First-principles data

We ran DFT-r2SCAN on Bi3Rh2La [Pmc2_1] and found that its interband ε2 (3 eV) is 15 and its interband ε2 (5 eV) is 10.

When ZnSrTeO5 [C2/c] is calculated with SevenNet-0 (machine-learned potential) (remark: doubtful: the cell is unstable against strain in DFT), the bulk modulus is 85 GPa.